Calculated properties

[r²SCAN+rVV10] Rb2NaMgCl5 (space group Cmc21): E_hull = 73 meV/atom, crystal binding energy relative to isolated atoms = 3.44 eV per atom, volumetric mass density = 2.66 g/cc
[r²SCAN+U] RbNa2NpI6 (space group R3): main component Vzz of the EFG tensor at Rb = 1.21 ×10²¹ V/m², (Vxx − Vyy)/Vzz at the Rb site = 0.00, magnitude of e²qQ/h at the Rb site = 3.91 MHz, max. NQR freq. (Rb) = 1.96 MHz
[HSE06] K2NiF4-type Ca₂GeO₄, inner-shell 3d5/2 electrons of Ge atoms: binding energy below the valence band edge = 28.54 eV
[r²SCAN] ErNiC₂ (space group Amm2, No. 38): G = 109 GPa, Young's modulus = 271 GPa, Poisson's ratio ν = 0.24, volumetric mass density = 8.86 g/cc, B = 166 GPa, A^U = 0.41